Computed values

crystal & symmetry & theory & remark & result \\
\hline
TiAgAl$_{2}$ & #119 & PBE & - & cell volume 132.4 Å³; number of atoms in the cell 8 \\
Pb4SSe3 & Imma & SevenNet-l3i5 (machine-learned potential) & - & unit cell volume 938.5 Å³; number of formula units Z 4 \\
Si$_{2}$B$_{2}$O$_{7}$ & #5 & PBE & - & conventional cell volume (Z = 2) 266.4 Å³; volume per atom 12.11 Å³ \\
YScAlN$_{3}$ & #156 & PET-OMat-S+D3(BJ) (machine-learned potential) & - & unit cell volume (6 atoms) 67.43 Å³; volume per atom 11.24 Å³ \\
MgO & #225 & PBE & - & conventional cell volume 78.64 Å³; number of formula units Z 4 \\
Bi$_{2}$SiSe$_{5}$ & #2 & r²SCAN+rVV10 & - & unit cell volume (Z = 4) 915.8 Å³; volume per atom 28.62 Å³ \\
SnCdSSe & #59 & MACE-MPA-0 (machine-learned potential) & - & cell volume V (Z = 2) 195.4 Å³; volume per atom 24.42 Å³ \\
Gd8MnGa7O24 & P21/c & r2SCAN & - & unit cell volume 901.6 Å³; number of atoms in the cell 80; volume per atom 11.27 Å³ \\
SnGe$_{2}$C & #156 & rev-vdW-DF2 & - & cell volume 76.58 Å³; number of formula units Z 1; volume per atom 19.15 Å³ \\
half-Heusler HfIrSb & F-43m & r2SCAN & - & conventional cell volume (Z = 4) 250.0 Å³ \\
Cd$_{2}$Br$_{3}$I & #187 & LDA & - & cell volume (6 atoms) 204.9 Å³ \\
wurtzite AlAs & P63mc & GFN1-xTB (tight binding) & - & unit cell volume (4 atoms) 86.72 Å³ \\
GaAl$_{3}$P$_{3}$N & #25 & WC & - & cell volume V 139.3 Å³; number of formula units Z 1 \\
PbCd$_{2}$SSe$_{2}$ & #44 & PET-OMat-S (machine-learned potential) & - & conventional cell volume (12 atoms) 383.1 Å³ \\
CdI2-type SnSe$_{2}$ & - & optB86b-vdW & - & volume of the conventional unit cell (Z = 1) 78.69 Å³ \\
Bi$_{3}$Te$_{2}$S & #164 & PET-MAD-S 1.6+D3(BJ) (machine-learned potential) & - & conventional cell volume 386.6 Å³; number of atoms in the cell 12 \\
LiInSe$_{2}$ & #166 & PET-OMat-S (machine-learned potential) & - & unit cell volume (hexagonal axes) 266.3 Å³; number of formula units Z 3 \\
Li$_{2}$PbNSb & #123 & PET-OMAD-S (machine-learned potential) & - & unit cell volume (Z = 1) 89.03 Å³ \\
ZrW$_{2}$O$_{8}$ & #15 & r²SCAN+rVV10 & - & cell volume V 559.7 Å³; number of atoms in the cell 44; volume per atom 12.72 Å³ \\
Ti$_{2}$Fe$_{3}$Ga & #194 & SevenNet-0 (machine-learned potential) & - & unit cell volume (Z = 2) 158.6 Å³ \\
CsV$_{2}$S$_{2}$O & #123 & LDA & - & volume of the conventional unit cell 108.2 Å³; number of formula units Z 1 \\
MnNbSe$_{4}$ & #187 & rev-vdW-DF2 & - & unit cell volume 122.0 Å³; number of formula units Z 1; volume per atom 20.33 Å³ \\
Co$_{3}$Cu$_{3}$Al$_{2}$ & #166 & PBE & - & unit-cell volume (hexagonal axes) 286.3 Å³; number of atoms in the cell 24 \\
MnGeN$_{2}$ & #166 & r2SCAN & not the ground state & cell volume (hexagonal axes) 128.6 Å³; number of formula units Z 3 \\